Calculations on Mn3Zn2Ge5 in Cmmm with r²SCAN yield a total magnetic moment per formula unit of 0.1 μB.